[PBEsol] AgBa2CuGe6 (space group Amm2): volume of the unit cell = 427.2 Å³, number of formula units Z = 2
[PBEsol] PbSe6Sn5 (space group C2/m): unit cell volume = 639.1 Å³, number of atoms in the cell = 24
[HSE06] Mn2AlGe (space group I4mm): volume of the unit cell (Z = 2) = 105.0 Å³
[HSE06+D3] AuClS (space group P21/m): volume of the unit cell (6 atoms) = 123.5 Å³